Simulation summary

GaPuF₆ (Fm-3m) | r²SCAN+U | E_VBM − E_VBM(opposite spin): 4.13 eV | opposite-spin CBM relative to the overall CBM: 1.08 eV
CoMn3O8 (R-3m) | r²SCAN+U | E_VBM − E_VBM(opposite spin): 0.11 eV | opposite-spin CBM relative to the overall CBM: 0.26 eV
K₂Co(CO₃)₂·4H₂O (P2₁/c) | r²SCAN+U+rVV10 | E_VBM − E_VBM(opposite spin): 0.11 eV | opposite-spin CBM relative to the overall CBM: 1.00 eV
K₃UI₂Br₆ (C2/m) | r²SCAN+U | E_VBM − E_VBM(opposite spin): 0.01 eV | opposite-spin CBM relative to the overall CBM: 0.74 eV
Rb₃PuBr₆ (P2₁/c) | r²SCAN+U | E_VBM − E_VBM(opposite spin): 1.16 eV | opposite-spin CBM relative to the overall CBM: 1.71 eV
NaNp₂Cl₈ (C2/m) | r²SCAN+U | E_VBM − E_VBM(opposite spin): 1.58 eV | opposite-spin CBM relative to the overall CBM: 2.41 eV
NaCuUS3 (Cmcm) | DFT (r2SCAN) | E_VBM − E_VBM(opposite spin): 0.80 eV | opposite-spin CBM relative to the overall CBM: 0.99 eV
Co(BrO₄)₂·6H₂O (P-3m1) | r²SCAN+rVV10 | E_VBM − E_VBM(opposite spin): 0.96 eV | opposite-spin CBM relative to the overall CBM: 0.00 eV